First-principles data

Within hybrid DFT (HSE06), Si–Sr–O–N glass (28.3 at.% Si, 12.7 at.% Sr, 38.3 at.% O and 20.6 at.% N) (remark: a learned potential made the glass) is found to have a computed band gap (tail states included) of 4.236 eV. Within hybrid DFT (HSE06), Sr–Si–La–O glass (19.8 at.% Sr, 17.4 at.% Si, 3.2 at.% La and 59.5 at.% O) (remark: a learned potential made the glass) is found to have a computed band gap (tail states included) of 5.174 eV.